Calculated properties

According to r2SCAN, BaGeSi in P213 has a bulk elastic modulus of 51 GPa.
At the r2SCAN level, Sr2Pd6BiP in Pmmn shows a calculated fundamental gap including spin–orbit effects of 0.00 eV.
At the r2SCAN level, the Lu-Pd-Ga compound LuPd<sub>2</sub>Ga<sub>2</sub> in I4/mmm, tetragonal shows an out-of-plane (c-axis) ρλ product of 12.71 10⁻¹⁶ Ω m².
At the r2SCAN level, the Ca-Mg-Ga compound Ca<sub>3</sub>Mg<sub>2</sub>Ga in Cmmm, orthorhombic shows an elastic tensor component C<sub>44</sub> of 29.3 GPa, an elastic tensor component C<sub>55</sub> of 35.1 GPa and an elastic tensor component C<sub>66</sub> of 9.6 GPa.
At the r2SCAN level, La4Zn3Ge in P4/mmm shows a Drude plasma frequency of 2.59 eV, a √⟨v_F²⟩ of 2.71 ×10⁵ m/s, a bulk resistivity × electron mean free path of 22.6 ×10⁻¹⁶ Ω m², a lowest free-carrier plasma energy of 2.35 eV, a max. plasma freq. of 2.70 eV and a ρλ product along the best axis of 20.5 ×10⁻¹⁶ Ω m².
According to r2SCAN, the (110) surface of YFe4Si in Cmmm (ending in Fe over FeSi) has a vacuum work function of 3.93 eV.
According to r²SCAN+U, MnP2O7 in P21/c has a distance to the convex hull of 0.0 meV per atom and a ρ<sub>calc</sub> of 3.29 g/cm3.
At the r²SCAN+rVV10 level, a TiRu(110) (Pm-3m)/Ca<sub>2</sub>Nb<sub>2</sub>O<sub>7</sub>(110) (Fd-3m) junction (remark: this method failed a lab check: work of separation) shows a work of separation (WoS) of 1.88 J/m^2.